Calculated properties

## Si2CN4(100) (Aea2)/silica(100) (P4_12_12) interface
r2SCAN+rVV10 with HSE06 band edges results
barrier height for holes going from Si2CN4 to SiO2: 2.17 eV
barrier height for electrons going from SiO2 to Si2CN4: 0.39 eV

## InGaO3(0001) (P6_3/mmc)/magnesium iodide (0001) (P-3m1) interface
r2SCAN+rVV10 with HSE06 band edges results
barrier height for holes going from InGaO3 to MgI2: -3.38 eV
barrier height for electrons going from MgI2 to InGaO3: -4.22 eV

## barium zirconate (100) (Pm-3m)/lanthanum fluoride selenide (10-10) (P6_3/mmc) interface
r2SCAN+rVV10 with HSE06 band edges results
barrier height for holes going from BaZrO3 to LaSeF: -0.80 eV
barrier height for electrons going from LaSeF to BaZrO3: 1.43 eV

## P63/mmc CaIn2P2(0001) on P-3m1 SrMg2As2(0001)
r2SCAN+rVV10 with HSE06 band edges results
barrier height for holes going from CaIn2P2 to SrMg2As2: 0.99 eV
barrier height for electrons going from SrMg2As2 to CaIn2P2: 0.28 eV

## silver indium sulfide (101) (I-42d)/magnesium germanium arsenide (101) (I-42d) interface, coincidence cell 2
r2SCAN+rVV10 results
remark: this method missed its lab check
barrier height for holes going from AgInS2 to MgGeAs2: -0.24 eV
barrier height for electrons going from MgGeAs2 to AgInS2: -0.67 eV

## PrSF(001) (P4/nmm)/Ca2ZnN2(001) (I4/mmm) interface
r2SCAN+rVV10 with HSE06 band edges results
remark: 4f levels left out
barrier height for holes going from PrSF to Ca2ZnN2: -2.26 eV
barrier height for electrons going from Ca2ZnN2 to PrSF: -1.78 eV

## HgCdTe2(001) (P-4m2) [zincblende (100)]/Ca4Bi2O(001) (I4/mmm) interface
r2SCAN+rVV10 with HSE06 band edges results
barrier height for holes going from HgCdTe2 to Ca4Bi2O: -0.653 eV
barrier height for electrons going from Ca4Bi2O to HgCdTe2: -1.14 eV

## indium(I) iodide (010) (Cmcm)/ScAlCO(01-12) (R-3m) interface
r2SCAN+rVV10 with HSE06 band edges results
barrier height for holes going from InI to ScAlCO: -1.15 eV
barrier height for electrons going from ScAlCO to InI: -0.90 eV

## magnesium silicon nitride (100) (Pna2_1)/AlGaN2(010) (Pmc2_1) [wurtzite (10-10)] interface
r2SCAN+rVV10 with HSE06 band edges results
barrier height for holes going from MgSiN2 to AlGaN2: -0.27 eV
barrier height for electrons going from AlGaN2 to MgSiN2: 0.93 eV

## zirconium trisulfide (001) (P2_1/m)/hafnium trisulfide (001) (P2_1/m) interface
r2SCAN+rVV10 with HSE06 band edges results
barrier height for holes going from ZrS3 to HfS3: -0.0159 eV
barrier height for electrons going from HfS3 to ZrS3: 0.0124 eV

## strontium telluride (100) (Fm-3m)/TiNb3O6(11-20) (R-3) interface
r2SCAN+rVV10 with HSE06 band edges results
barrier height for holes going from SrTe to TiNb3O6: 0.649 eV
barrier height for electrons going from TiNb3O6 to SrTe: 1.50 eV

## C2/c ZnSiO3(110) on Fm-3m HfO2(111)
r2SCAN+rVV10 with HSE06 band edges results
barrier height for holes going from ZnSiO3 to HfO2: -1.22 eV
barrier height for electrons going from HfO2 to ZnSiO3: -1.10 eV

## Ca3GeO(121) (Imma)/AlGaAs2(100) (P-4m2) [zincblende (110)] interface
r2SCAN+rVV10 with HSE06 band edges results
barrier height for holes going from Ca3GeO to AlGaAs2: 1.33 eV
barrier height for electrons going from AlGaAs2 to Ca3GeO: 0.19 eV

## Ba2BiSbO6(10-14) (R-3)/HfPdSn(110) (F-43m) interface
r2SCAN+rVV10 with HSE06 band edges results
barrier height for holes going from Ba2BiSbO6 to HfPdSn: -2.08 eV

## palladium disulfide (001) (Pbca)/barium stannate (110) (Pm-3m) interface
r2SCAN+rVV10 with HSE06 band edges results
barrier height for holes going from PdS2 to BaSnO3: 2.51 eV
barrier height for electrons going from BaSnO3 to PdS2: 0.829 eV

## zinc sulfide (110) (F-43m)/zinc germanium phosphide (110) (I-42d) interface
r2SCAN+rVV10 with HSE06 band edges results
barrier height for holes going from ZnS to ZnGeP2: -1.23 eV
barrier height for electrons going from ZnGeP2 to ZnS: 0.303 eV

## gadolinium oxide (110) (Ia-3)/CaPtO3(110) (Cmcm) interface
r2SCAN+rVV10 with HSE06 band edges results
remark: 4f levels left out
barrier height for holes going from Gd2O3 to CaPtO3: -1.14 eV
barrier height for electrons going from CaPtO3 to Gd2O3: 1.15 eV

## P21/m TiS3(001) on F-43m CuBr(110)
r2SCAN+rVV10 with HSE06 band edges results
barrier height for holes going from TiS3 to CuBr: 0.09 eV
barrier height for electrons going from CuBr to TiS3: -1.02 eV

## P-43m Cu3TaSe4(110) on R-3m RbLaO2(10-14)
r2SCAN+rVV10 with HSE06 band edges results
barrier height for holes going from Cu3TaSe4 to RbLaO2: 0.739 eV
barrier height for electrons going from RbLaO2 to Cu3TaSe4: -1.61 eV

## Sb2AsS2(20-1) (C2/m)/tin monoxide (001) (P4/nmm) interface
r2SCAN+rVV10 with HSE06 band edges results
barrier height for holes going from Sb2AsS2 to SnO: 0.185 eV
barrier height for electrons going from SnO to Sb2AsS2: 0.549 eV

## Ba2ZrS4(001) (I4/mmm)/aluminum nitride (10-10) (P6_3mc) interface
r2SCAN+rVV10 with HSE06 band edges results
barrier height for holes going from Ba2ZrS4 to AlN: 0.209 eV
barrier height for electrons going from AlN to Ba2ZrS4: -4.07 eV

## silicon disulfide (100) (Ibam)/molybdenum disulfide (0001) (R3m) interface
r2SCAN+rVV10 with HSE06 band edges results
barrier height for holes going from SiS2 to MoS2: -1.26 eV
barrier height for electrons going from MoS2 to SiS2: 1.20 eV

## praseodymium nitride (100) (Fm-3m)/silicon(110) (Fd-3m) interface, coincidence cell 4
r2SCAN+rVV10 with HSE06 band edges results
remark: 4f levels left out
barrier height for holes going from PrN to Si: -0.446 eV
barrier height for electrons going from Si to PrN: -1.14 eV

## Ag2BaS2(10-11) (P-3m1)/sodium phosphide (0001) (P6_3/mmc) interface, coincidence cell 2
r2SCAN+rVV10 with HSE06 band edges results
barrier height for holes going from Ag2BaS2 to Na3P: -0.779 eV
barrier height for electrons going from Na3P to Ag2BaS2: 0.0503 eV

## P-3m1 MgBr2(0001) on P-3m1 ZrS2(0001)
r2SCAN+rVV10 with HSE06 band edges results
barrier height for holes going from MgBr2 to ZrS2: -0.965 eV
barrier height for electrons going from ZrS2 to MgBr2: 2.82 eV

## aluminum phosphate (10-10) (P3_121)/AlGaN2(100) (Pmc2_1) [wurtzite (11-20)] interface
r2SCAN+rVV10 with HSE06 band edges results
barrier height for holes going from AlPO4 to AlGaN2: -3.93 eV
barrier height for electrons going from AlGaN2 to AlPO4: -0.474 eV

## I-42d CdGeAs2(110) on I-42d AgInS2(110)
r2SCAN+rVV10 results
remark: not checked against measurements
barrier height for holes going from CdGeAs2 to AgInS2: 0.63 eV
barrier height for electrons going from AgInS2 to CdGeAs2: -0.04 eV

## lithium bromide (110) (Fm-3m)/BST50(100) (I4mm) [perovskite (110)] interface, coincidence cell 3
r2SCAN+rVV10 with HSE06 band edges results
barrier height for holes going from LiBr to BaSrTi2O6: -0.583 eV
barrier height for electrons going from BaSrTi2O6 to LiBr: 2.25 eV

## indium monoselenide (0001) (P6_3/mmc)/neodymium oxychloride (001) (P4/nmm) interface
r2SCAN+rVV10 with HSE06 band edges results
remark: 4f levels left out
barrier height for holes going from InSe to NdOCl: 2.30 eV
barrier height for electrons going from NdOCl to InSe: -2.51 eV

## zirconia(210) (Pca2_1)/HZO(102) (P2_1) [ferroelectric hafnia (210)] interface, coincidence cell 3
r2SCAN+rVV10 with HSE06 band edges results
barrier height for holes going from ZrO2 to HfZrO4: 0.0471 eV
barrier height for electrons going from HfZrO4 to ZrO2: -0.172 eV

## Fd-3m Ge(110) on F-43m AlAs(110)
r2SCAN+rVV10 with dielectric-dependent hybrid r2SCAN band edges results
barrier height for holes going from Ge to AlAs: 1.37 eV
observed: the interface of Ge with AlAs: valence band offset = 0.9 eV (in size, crystalline Ge on AlAs, photoemission)

## F-43m InSb(100) on R-3m NaTlO2(10-14)
r2SCAN+rVV10 with HSE06 band edges results
barrier height for holes going from InSb to NaTlO2: 2.08 eV
barrier height for electrons going from NaTlO2 to InSb: 0.34 eV